r2SCAN gives the Ba-Pd-Zn-Ga compound Ba2Pd4ZnGa3 (P-4m2, No. 115) a bare plasma frequency ωpl of 4.64 eV, an RMS Fermi velocity of 6.06 ×10⁵ m/s, a ρ0λ product of 14.5 ×10⁻¹⁶ Ω m², a lowest Drude plasma frequency of 3.57 eV, a maximum Drude plasma frequency of 5.10 eV and a figure of merit ρλ along the optimal transport axis of 11.8 ×10⁻¹⁶ Ω m².
PBEsol gives ZnPdAu6 (I4/mmm) (on the lattice of CdPdAu6) (remark: doubtful) a near-Fermi-level density of states (DOS, window half-width ≈ 0.2 eV) of 0.330 states/eV per atom.
SCAN predicts that VGe2 (I4/mmm) (remark: doubtful: it includes the strain energy of another functional's geometry) has an E_f of -0.20 eV per atom.
HSE06 gives cubic dicalcium stannide (Fm-3m, No. 225) a calculated band gap of 1.05 eV. Measurements on Ca2Sn (PbCl2 type, Pnma) find a band gap of 0.9 eV.
HSE06 predicts that B1 zinc monoxide (-1.5% [111] uniaxial strain, lateral dimensions fixed) has an electron band mass of 0.23 m₀. When unstrained ZnO (phase not stated) is measured, the electron mass is 0.27 m_e (4 K).
WC predicts that Cd4Hg2Se2TeS3 (C2) has a calculated band gap of 0.16 eV.
HSE06 predicts that Cd7STe6 (R3m, No. 160) (ε_biax = +0.5% in the (0001) plane) has a calculated smallest valence-to-conduction band gap at the same k-point of 1.225 eV, an elastic strain energy of 0.266 meV atom⁻¹ and a mean in-plane stress (negative in compression) of 0.372 GPa.
r2SCAN predicts that MgCd2ZnO4 (Imma) has a highest polar longitudinal optical phonon frequency of 540 cm^-1.